Computed values

EuLiAs (space group Pnma, orthorhombic) was studied in r2SCAN, where its E_f equals -1.21 eV per atom.